First-principles data

PdIBr (space group P21/c); HSE06+D3; unit cell volume (Z = 4) 339.0 Å³